Simulation summary

With rev-vdW-DF2, we obtain for silver metaborate [I4̄2d, No. 122] (remark: doubtful: two programs disagree under rev-vdW-DF2) a relative total energy (C2/m phase taken as zero) of 43.15 meV atom⁻¹.